Calculated properties

1. Ca$_{2}$YSi$_{5}$ (calcium yttrium silicide) (space group Amm2): r2SCAN+rVV10 rigidity modulus 53 GPa, modulus of elasticity in tension 124 GPa
2. V5GeSi2 (space group I4/mcm), (111) surface: r2SCAN surface energy 2.58 J/m^2
3. NiKP$_{3}$O$_{9}$ (space group R3): r2SCAN+U VBM offset between the two spin channels 0.01 eV, energy separation between the spin-up and spin-down conduction band minima 0.68 eV
4. Rb$_{2}$CaSn$_{2}$Se$_{4}$ (rubidium calcium tin selenide) (space group C2/m): HSE06 formation energy per atom -1.14 eV per atom
5. AgZn$_{3}$GaS$_{5}$ (silver zinc gallium sulfide) (space group P1), Zn-on-Ag antisite defect (ZnAg), 1a position (0, 0, 0), optimal growth conditions for forming this defect: r2SCAN with HSE06 band edges formation energy in the +1 charge state with the Fermi level at the valence band maximum -1.22 eV, formation energy in the 0 charge state with the Fermi level at the valence band maximum 1.59 eV, formation energy in the -1 charge state with the Fermi level at the valence band maximum 4.85 eV
6. AuPdSrAsSb (space group P4/nmm): PBEsol (remark: without LO-TO splitting) highest phonon wavenumber at q = 0 (without LO–TO splitting) 184 cm^-1
7. In2WN4 (space group R-3), interstitial Cu: r2SCAN effective volume of one added copper atom 14.2 Å³, change in total magnetization of the cell upon insertion of one Cu atom 0.00 Bohr magnetons
8. Lu27In7ZrN35 (space group P3), (10-11) surface: r2SCAN surface energy 1.76 J/m^2
9. Fr2NiO2 (space group I4/mmm), F substituting for O, 1 in 10: HLE17 total magnetization of the cell 9 Bohr magnetons, largest atomic spin magnetic moment 1.182 Bohr magnetons
10. HfSnSe$_{4}$ (hafnium tin selenide) (space group C2/m): r2SCAN+rVV10 DOS at the Fermi level (SOC included) 0.14 per eV per atom
11. Sr$_{3}$LaV$_{2}$O$_{8}$ (strontium lanthanum vanadium oxide) (space group Amm2): r2SCAN+U electron mass parallel to the a-axis 1.1 m0, electron effective mass along [010] 1.5 m0
12. ZrSnPt$_{3}$Se$_{10}$ (zirconium tin platinum selenide) (space group P3m1), under an applied pressure of 1.5 GPa: rVV10 lowest Γ-point phonon frequency excluding acoustic modes (imaginary reported as negative) 19.79 cm^-1
13. ZnBaAsF (space group P4/nmm), (101) face, terminated by Ba over ZnF: r2SCAN scalar surface stress ½ Tr f (positive if tensile) 0.2 N/m
14. ThCr$_{2}$B$_{6}$ (thorium chromium boride) (space group Immm): r2SCAN interband imaginary permittivity ε″ at 3 eV 11, interband imaginary permittivity ε″ at 5 eV 11
15. TiSiC2 (space group R3m), +2% biaxial strain in the (0001) plane: HSE06 computed E$_{g}$^dir 1.935 eV, strain energy 12.05 meV atom⁻¹, average in-plane stress (σ$_{xx}$ + σ$_{yy}$)/2 (tensile > 0) 8.052 GPa
16. Bi$_{2}$Rb$_{3}$Cl$_{6}$F$_{3}$ (space group P$\bar{3}$m1): r2SCAN+rVV10 hull distance 70 meV atom⁻¹, E$_{coh}$ 3.37 eV per atom, ρ 4.14 g cm⁻³, formation energy E$_{f}$ calculated with spin–orbit coupling (SOC) -2.010 eV per atom
17. trigonal ThCu$_{2}$P$_{2}$(0001)/orthorhombic LaAsTe(100): r2SCAN+rVV10 ideal work of separation 0.817 J/m^2, minimum atom–atom distance between film and substrate 2.72 Å, interfacial dipole 1.76 eV
18. Sr4BiSbO (space group I4mm): r2SCAN+rVV10 and r2SCAN average LO phonon energy 23 meV
19. AgSbSe (space group Pnma): HSE12s computed VBM–CBM gap 0.68 eV
20. intermetallic Ca$_{2}$NiZn (space group P2$_{1}$/m): r2SCAN formation energy per atom -0.17 eV per atom
21. YPd2In2 (space group P4/nmm): r2SCAN unscreened Drude plasma energy 4.47 eV, minimum unscreened plasma energy over polarizations 2.96 eV, lowest bulk plasmon energy 11.63 eV, plasmonic figure of merit −ε′/ε″ at 633 nm 0.74, solar absorptance at zero transmittance 37 %, fraction of daylight transmitted by a 10-nm-thick film 42 %
22. Ni2AuCu (space group P4/mmm): EAM (force field) lowest Γ-point phonon frequency excluding acoustic modes (imaginary reported as negative) 123.9 cm^-1
23. Fe$_{4}$AsP$_{3}$Te$_{4}$ (space group P1): MACE-MPA-0 (machine-learned potential) transverse sound velocity v$_{t}$ of the polycrystalline aggregate 3.161 km/s, elastic-constant Debye temperature T$_{D}$ 402.6 K
24. AlSiCN (space group P3m1): HSE06 computed VBM–CBM gap 4.46 eV
25. V3S2 (space group I4/mmm): r2SCAN+rVV10 ε$_{1}$ at 633 nm 2.9, dielectric loss factor ε″ at 633 nm wavelength 15
26. ZnK2CdF6 (space group P4/mmm, no. 123), under 3 GPa pressure: LDA average volume per atom 13.8 Å³ per atom
27. rock-salt BaS (space group Fm$\bar{3}$m), Ba vacancy defect (VBa): r2SCAN+rVV10 with HSE06 band edges (remark: further charges may be stable) photoluminescence linewidth at 300 K for recombination of a conduction-band electron with the defect in charge state +2 0.63 eV
28. FeRuP$_{4}$ (iron ruthenium phosphide) (space group P2/m): r2SCAN+SOC (remark: The undoped crystal's own electrons and holes change the coefficient by 10 μV/K or more up to 10¹⁹ per cm³ at 600 K and up to 10²⁰ at 900 K, and the second set's often at heavier doping and lower temperature too. Those values hang on the gap, and on giving electrons and holes the same relaxation time. r2SCAN usually makes a gap too narrow. HSE06 gives these bands a gap of 1.11 eV) thermopower S (undoped, T = 300 K) 222 μV K⁻¹, thermopower S (undoped, T = 600 K) 101 μV K⁻¹, thermopower S (undoped, T = 900 K) 62 μV K⁻¹
29. MgCaGe$_{2}$S$_{6}$ (space group C2/c): r2SCAN hull distance 94 meV atom⁻¹, E$_{coh}$ 3.93 eV per atom, ρ 2.94 g cm⁻³
30. cubic LuRh$_{2}$(110)/cubic Cs$_{2}$TeCl$_{6}$(110): r2SCAN+rVV10 minimum atom–atom distance between film and substrate 2.53 Å, interfacial dipole -0.03 eV
31. wurtzite GaAs (space group P6$_{3}$mc), -0.5% (11$\bar{2}$0) biaxial strain: PBEsol lowest Γ-point phonon frequency excluding acoustic modes (imaginary reported as negative) 55.19 cm^-1, κ$_{L}$ (⊥ c, 300 K) 32.67 W m⁻¹ K⁻¹ [expt.: unstrained GaAs (F-43m): thermal conductivity = 0.46 W/(cm K), or 46 W/(m K) (300 K)]
32. LuBiC3N6 (space group R3), +2% biaxial strain in the (0001) plane: r2SCAN (remark: doubtful) harmonic mean of the directional hole effective masses 1.840 m0